Computed values

Rh4GeAs3 (011) surface [Pm] by r2SCAN meta-GGA → γ_surf 1.05 J/m^2